{"formula": "ordered Ga₀.₅Al₁.₅O₃", "sg": "P1̄", "case": "Hᵢ", "xc": "r2SCAN with HSE06 band edges", "E(+1/−1) - E_VBM [eV]": 4.29, "E_CBM - E(+1/−1) [eV]": 1.48}